ordered Ga0.25Al0.75N (P-4m2, tetragonal), +2% [001] uniaxial strain by GGA-PBEsol (remark: without LO-TO splitting) => maximum zone-center phonon frequency (no LO-TO splitting) 818 cm^-1